First-principles data

Calculations on Cu3In3SeS5 (space group P31m) with PET-OMat-S (machine-learned potential) yield a lowest optical phonon at the zone centre (negative if imaginary) of 36.12 cm⁻¹.
Calculations on Pt2ZnIn2 (space group Immm) with DFT-r2SCAN yield a formation energy of -0.56 eV per atom.
Calculations on C4H6N2S2Pb (space group Pmmn) with r²SCAN+D3(BJ) (remark: doubtful) yield an electron effective mass of 0.69 electron masses.
Calculations on LuHAt2 (space group P6_3/mmc) (at 1 gigapascals) with rVV10 yield a lowest optical phonon at the zone centre (negative if imaginary) of 14.58 cm⁻¹.
Calculations on ordered CdSnAs0.5P1.5 (space group C2) with r²SCAN with spin–orbit coupling (remark: The undoped crystal's own electrons and holes change the coefficient by 10 μV/K or more up to 10¹⁸ per cm³ at 900 K, and the second set's often at heavier doping and lower temperature too. Those values hang on the gap, and on giving electrons and holes the same relaxation time. r2SCAN usually makes a gap too narrow. HSE06 gives these bands a gap of 0.99 eV) yield a undoped Seebeck coefficient (600 K) of -368 μV/K and a undoped Seebeck coefficient (900 K) of -229 μV/K.
With DFT-r2SCAN, we obtain for Sc3Pd12Sb (space group P4/mmm) a mean interband ε2 from 800 to 2500 nm of 31.
Calculations on VO2 (space group P1) with r²SCAN+U yield an effective density of valence states at 300 K of 3.5e+20 per cm³, a distance to the next valence band of its spin of 0.03 eV and a distance to the valence top of the other spin of 1.77 eV.
With r²SCAN+rVV10, we obtain for Rb2SrCd2Te4 (space group C2/m) a calculated band gap of 1.77 eV.
With DFT-r2SCAN, we obtain for Y2Co12P7 (space group P-6) a density of 7.34 g/cm³.
With OFR2, we obtain for La6BiPSe4 (space group C2/m) a density of states within about 0.4 eV of the Fermi level of 0.515 states/eV per atom.
With DFT-r2SCAN, we obtain for Nb4Re (space group R-3m) a resistivity times mean free path along worst axis of 9.94 ×10⁻¹⁶ Ω m².
Calculations on Cu4AlP2 (space group Cm) with r²SCAN+rVV10 yield a formation energy of -0.04 eV per atom.
Calculations on Ba3Au4Sb4 (space group C2/m) with r²SCAN+rVV10 yield a calculated band gap with spin-orbit coupling of 0.00 eV.
With r²SCAN shifted to the HSE06 gap, we obtain for Pb2ZrF8 (space group Pnma) a refractive index at long wavelengths of 1.76, an electronic permittivity of 3.10, a refractive index at 589 nm of 1.79, a birefringence at long wavelengths of 0.017, a birefringence at 589 nm of 0.018 and a Abbe number of 48.
With r²SCAN+rVV10, we obtain for Ag3VTe4 (space group P-43m) an electron density of states mass of 9.2 m_e, an effective density of conduction states at 300 K of 7e+20 per cm³, a distance to the next conduction band of 0.00 eV, a hole mass of 0.56 m_e, a hole density of states mass of 1.4 m_e and an effective density of valence states at 300 K of 4.3e+19 per cm³.
Calculations on ordered Mg0.25Cd0.5Zn0.25Te (space group I-4) with r²SCAN+rVV10 and r²SCAN (remark: signs depend on the cell's orientation) yield a piezoelectric strain coefficient (d14) of -4.1 pC/N, a piezoelectric strain coefficient (d15) of 0.5 pC/N, a piezoelectric strain coefficient (d31) of 0.2 pC/N and a piezoelectric strain coefficient (d36) of -3.3 pC/N.